Computed values

Task: estimate the r2SCAN+rVV10 result for Cs2Hg2I4Br2·H2O (space group #7).
Answer: electron mass 18° off the [10−1] direction 0.20 m0, electron effective mass along the b axis 0.43 m0 and electron mass 8° off the [101] direction 0.75 m0

Task: estimate the r2SCAN+rVV10 result for ZnTe(110) on Cs2PbCl6(110).
Answer: W_sep 0.477 J m⁻², smallest cross-interface atomic separation 2.21 Å and interface dipole potential step ΔV -1.01 eV

Q: What does r2SCAN+rVV10 give for Ba3P2 (space group #122)?
A: The formation energy relative to the convex hull is 0.0 meV atom⁻¹, the cohesion energy is 4.01 eV per atom and the density is 4.50 g/cc.

Q: What does r2SCAN meta-GGA give for WAlGe (space group Fdd2) (remark: metallic, and in good metals electrons carry most of the heat)?
A: The Pugh's ratio B/G is 1.73, the vl is 5.65 km/s, the speed of sound (transverse waves) is 3.22 km/s, the average sound speed v_avg is 3.58 km/s, the ΘD is 433 K and the lower limit of lattice thermal conductivity is 1.1 W/(m·K).

Task: estimate the r2SCAN+rVV10 result for La8PdAs3Te4 (space group #166).
Answer: product of resistivity and electron mean free path along the least favourable axis 51.3 ×10⁻¹⁶ Ω m² and spin polarization P of the electric current -5 %

Q: What does r2SCAN meta-GGA give for FeRhIrGa (space group #216)?
A: The net spin moment is 1.15 Bohr magnetons per atom.

Task: estimate the r2SCAN+U+rVV10 result for RbKV2Cl8 (space group #148).
Answer: conduction-band effective mass parallel to the ab plane 16 m0 and effective mass of electrons along the crystallographic c axis 17 m0

Q: What does r2SCAN meta-GGA give for LaY2Pd (space group Pnma)?
A: The density of states at the Fermi level is 0.72 per eV per atom.

Q: What does r2SCAN meta-GGA give for Sc2GaF9 (space group P-3m1)?
A: The formation energy from the elements is -3.80 eV per atom.

Q: What does r2SCAN meta-GGA give for Ta9Te8 (space group #1)?
A: The product of resistivity and electron mean free path along the least favourable axis is 251 ×10⁻¹⁶ Ω m².

Task: estimate the r2SCAN+rVV10 result for a Pt(111) coating on X1 oxyorthosilicate-structured La2SiO5(100).
Answer: interfacial distance 2.27 Å

Q: What does r2SCAN meta-GGA give for SrLa2ZrO6 (space group #146)?
A: The elastic modulus C13 is 66.64 GPa, the elastic modulus C33 is 118.4 GPa, the elastic modulus C44 is 46.83 GPa, the ν (Hill average) is 0.309, the longitudinal sound speed in the polycrystalline material is 5.520 km/s and the polycrystalline transverse sound velocity is 2.904 km/s.